Compound, Symmetry, Method, Remark, Result
CrTa2CN2, I4/mmm, DFT (r2SCAN), another spin order may be lower, total spin moment 2.43 μB/formula unit
monoclinic Bi2MnFeO6 (bismuth manganese iron oxide), Cm, r2SCAN+U+rVV10, -, net moment per formula unit 0.00 μB
tetragonal Ni-Mn-Zn compound NiMn2Zn, P4/mmm, revPBE, another spin order may be lower, net magnetic moment 7.69 μB/formula unit
Sc2TcCu, Fm-3m, DFT (r2SCAN), -, magnetic moment per formula unit 0.00 μB